Calculated properties

r²SCAN+rVV10 predicts that Pb₂CdO₂Cl₂ (space group C2/m) has a unit cell volume (14 atoms) of 299.4 Å³.